Simulation summary

Compound  Symmetry  Method  Result
Cu2CdPbO4  P4mm  rev-vdW-DF2  unit cell volume (8 atoms) 117.1 Å³
Mn3CoMg2O6  #12  r2SCAN+U  volume of the conventional unit cell (Z = 2) 244.6 Å³